Computed values

| crystal | space group | method | absolute local spin moment on Am including SOC [μB] | total ms (with SOC) [μB per formula unit] |
|---|---|---|---|---|
| Cs₂AmCl₄ | I4/mmm | r²SCAN+rVV10 | 6.28 | 6.86 |